## orthorhombic Sc2Rh5B4 (Fmmm, No. 69)
r2SCAN results
plasma frequency: 3.20 eV
vF,rms: 3.93 ×10⁵ m/s
resistivity–mean free path product (ρλ): 20.3 ×10⁻¹⁶ Ω m²
ħω_p,min: 2.63 eV
maximum plasma frequency: 3.57 eV
ρλ along the most favorable axis: 15.6 ×10⁻¹⁶ Ω m²

## La6RuAg5 (Cmmm)
r2SCAN results
plasma frequency: 3.57 eV
vF,rms: 3.76 ×10⁵ m/s
resistivity–mean free path product (ρλ): 15.5 ×10⁻¹⁶ Ω m²
ħω_p,min: 3.30 eV
maximum plasma frequency: 3.87 eV
ρλ along the most favorable axis: 13.3 ×10⁻¹⁶ Ω m²